r²SCAN gives the (1 0 0) facet of Mo<sub>2</sub>MnB<sub>2</sub> (No. 127) (Mn-terminated, with B beneath and, on the other side, B-terminated, with Mo beneath) a mean surface excess energy per unit area of 3.18 J/m² and a mean direction-averaged surface stress (tensile positive) of 2.8 N/m.
r2SCAN+rVV10 shifted to the HSE06 gap gives SbS<sub>2</sub> (No. 4) a refractive index along the b axis at 589 nm of 3.42, a RI at 589 nm (almost normal to the bc plane) of 3.93 and a 589 nm refractive index for polarization 7° off the c-axis of 4.09.